Computed values

crystal; symmetry; method; result
C₁₀H₁₄B₂Cl₄MnN₂O₄; P-1; r2SCAN+rVV10; "largest phonon frequency in the Brillouin zone 3462 cm-1; mean vibrational frequency 1031 cm-1; equivalent Debye temperature for the first phonon frequency moment 1978 K; width of the largest phonon bandgap 1514 cm-1; vibrational energy at 0 K 191.8 meV atom⁻¹; specific heat at constant volume at 298 K 0.902 kJ/(kg K)"
Ca₁₀O₂₆P₆; P-3; DFT-r2SCAN; "largest phonon frequency in the Brillouin zone 1141 cm-1; frequency of the highest longitudinal optical (LO) mode at the Γ point 1141 cm-1; mean vibrational frequency 444 cm-1; equivalent Debye temperature for the first phonon frequency moment 852 K; width of the largest phonon bandgap 214 cm-1; vibrational energy at 0 K 82.6 meV atom⁻¹"
TcFr₂F₆; P-3m1; DFT-r2SCAN; "largest phonon frequency in the Brillouin zone 599 cm-1; frequency of the highest longitudinal optical (LO) mode at the Γ point 599 cm-1; mean vibrational frequency 224 cm-1; equivalent Debye temperature for the first phonon frequency moment 429 K; width of the largest phonon bandgap 224 cm-1; vibrational energy at 0 K 41.6 meV atom⁻¹"
VAlLa₂O₆; P2₁/c; r2SCAN+U; "largest phonon frequency in the Brillouin zone 750 cm-1; mean vibrational frequency 349 cm-1; equivalent Debye temperature for the first phonon frequency moment 670 K; width of the largest phonon bandgap 7 cm-1; vibrational energy at 0 K 64.9 meV atom⁻¹; specific heat at constant volume at 298 K 0.427 kJ/(kg K)"